DFT results

crystal; space group; system; theory; remark; static permittivity; expt.
tetragonal ordered Mg0.6Zn0.4S; I-4m2, #119; -; r2SCAN meta-GGA; -; 7.2; -
hexagonal Rb2S2; P-62m, #189; -; r2SCAN and r2SCAN+rVV10; -; 5.3; -
monoclinic La2OS2; P21/c, #14; -; r2SCAN meta-GGA; -; 19.1; -
monoclinic Sr2Ca4TeSe4S; C2, #5; -; DFT (PBEsol); -; 12.5; -
orthorhombic In2O3; Pbcn, #60; (001) biaxial strain, ε_∥ = +4.5%, ε_⊥ = 0; r2SCAN meta-GGA; doubtful; 18.5; -
orthorhombic BaCaMgAs2; Cmc21, #36; -; r2SCAN and r2SCAN+rVV10; -; 16.6; -
beta-BBO (BaB2O4); -; -; r2SCAN meta-GGA; -; 7.6; static permittivity = 6.7 (β, in the basal plane, constant stress)
rhombohedral LaSbO3; R3m, #160; -; DFT (PBEsol); -; 9.3; -
tetragonal SrV4O9; P4/n, #85; -; PBEsol+U; -; 7.6; -
orthorhombic Ba2BiAlS5; Cmc21, #36; -; r2SCAN and r2SCAN+rVV10; -; 18.8; -
orthorhombic Ca2ThTe3S; Amm2, #38; -; DFT (PBEsol); -; 13.3; -
Cs7Li4TlTa4O16; P1; -; r2SCANh; -; 9.7; -
chalcopyrite ZnSnN2; I-42d; -; r2SCAN meta-GGA; -; 13.4; -
monoclinic NiCr2S4; C2/m, #12; -; r2SCAN and PBEsol+U; -; 19.5; -
orthorhombic BaY2S4; Cmcm, #63; -; r2SCAN and r2SCAN+rVV10; -; 15.2; -
SrBiO(BO3); P21/c; -; r2SCAN meta-GGA; -; 15.5; -
rhombohedral ScBr3; R-3, #148; -; r2SCAN and r2SCAN+rVV10; -; 7.3; -
orthorhombic Y2Te2S; Ibam, #72; -; r2SCAN and r2SCAN+rVV10; -; 19.8; -
orthorhombic Ca2ZnAsP; Cmc21, #36; -; r2SCAN meta-GGA; -; 16.6; -
zinc-blende BeSe; F-43m; at 20 GPa; r2SCAN+D4; -; 6.8; -